Tb2Al3Si2 (space group C2/m) was studied in r2SCAN, where its formation energy equals -0.59 eV per atom.

Ir5 Nb4 Zn1 (space group P4/mmm) was studied in r2SCAN, where its V/N equals 15.4 A^3/atom.

Cr1 Fe4 Pt1 (space group F-43m) was studied in r2SCAN, where its total magnetic moment per atom equals 1.22 Bohr magnetons per atom.

Within HSE06, ordered In0.5Ga0.375Al0.125As (space group P-4m2) (+1.5% uniaxial strain parallel to [110]) is found to have a V/N of 25.7 A^3/atom.

Ag2 Mg3 Sc3 (space group Pmmm) was studied in r2SCAN, where its imaginary part of the dielectric constant due to interband transitions at 3 eV equals 7.9 and its imaginary part of the dielectric constant due to interband transitions at 5 eV equals 8.1.

Within r2SCAN, Bi1 La3 O3 (space group C2/m) is found to have a mean vibrational wavenumber of the La sublattice of 122 cm-1, a mean vibrational wavenumber of the Bi sublattice of 73 cm-1 and a mean vibrational wavenumber of the O sublattice of 313 cm-1.

Within PBEsol + SOC, Au1 Cu1 Sn1 (space group I4/mmm) is found to have an energy below which phonons contribute half of the electrical resistivity at 77 K of 6.8 meV.

At2 Ce2 Sn1 (space group R-3m) was studied in r2SCAN+rVV10 (remark: One compound that might be among its lowest competing phases, Ce11Sn10 (structure by analogy, space group I4/mmm, with 42 atoms in its primitive cell), went uncalculated, so the energy above the hull may be too low), where its convex hull distance ΔE_hull equals 0.0 meV atom⁻¹.

Within r2SCAN, Cu3 Pt3 Zn2 (space group Pmmm) is found to have a G-modulus of 66.7 GPa, an E-modulus of 179 GPa, a Poisson ratio of 0.34, a theoretical density of 14 g/cm3, a hydrostatic bulk modulus of 190 GPa and a universal elastic anisotropy index of 1.2.

Within r2SCAN, Fe73Ni9B18 glass (at.%) (remark: a learned potential made the glass) is found to have a mass per unit volume of 7.47 g/cm3.

Within r2SCAN + SOC, ordered In0.125Ga0.875As (space group F-43m) (remark: The undoped crystal's own electrons and holes change the coefficient by 10 μV/K or more up to 10¹⁸ per cm³ at 900 K, and the second set's often at heavier doping and lower temperature too. Those values hang on the gap, and on giving electrons and holes the same relaxation time. r2SCAN usually makes a gap too narrow. HSE06 gives these bands a gap of 1.00 eV) is found to have an intrinsic S at T = 600 K (DOS scattering model) of -446 μV K⁻¹ and an intrinsic S at T = 900 K (DOS scattering model) of -285 μV K⁻¹.

Within r2SCAN with HSE06 band edges, H in an interstitial position (H(i)) in K1 Li4 Nb1 O5 (space group P-1) (remark: further charges may be stable) is found to have an emission bandwidth at 300 K for hole capture by a center of charge -1 of 0.88 eV.